Fm-3m Fe3Al(111) on R-3m NiBr2(0001) / r2SCAN+rVV10 with HSE06 band edges (remark: this method failed a lab check: a barrier's change between two metals on one substrate) / n-SBH: 1.05 eV / p-SBH: 2.23 eV
post-perovskite CaIrO3, gallium dissolved at low concentration / r2SCAN meta-GGA (remark: it replaces Ir; with a chemical potential of -0.12 eV for the replaced atom) / dissolution energy from the elemental solute: -2.79 eV
tetragonal CaLa2MgCo in P4/mmm / r2SCAN meta-GGA / first-neighbor distance r(La–Co): 2.65 Å / first-neighbor distance r(Mg–Co): 2.69 Å / first-neighbor distance r(Ca–Mg): 3.75 Å
MoTe2 monolayer on a Bi(01-12) electrode / r2SCAN+rVV10 / unrelaxed interfacial cleavage energy: 0.356 J m-2 / contact work function: 4.155 eV / sheet-induced vacuum level shift: 0.038 eV
trigonal AcVAsO6 in P312 / r2SCAN+U / me* (∥ ab): 11 m_0 / effective electron mass in the c direction: 11 m_0
rhombohedral CaIn(BO3)2 in R-3 / r2SCAN meta-GGA / L*: 29 / a* value: 6 / colour coordinate b*: 7 / chroma C*: 9
orthorhombic CsOH in Pnma, oxygen vacancy / r2SCAN with HSE06 band edges (remark: further charges may be stable) / (0/+2) thermodynamic transition level above the valence band edge: 2.89 eV / (0/+2) thermodynamic transition level below the conduction band edge: 2.54 eV
triclinic UH12C8O6(111) slab in P-1, top layer O (out of CO), then H, C, O, H, HCO, C (out of CO) and H / r2SCAN+rVV10 / calculated band gap energy at the crystal face: 1.09 eV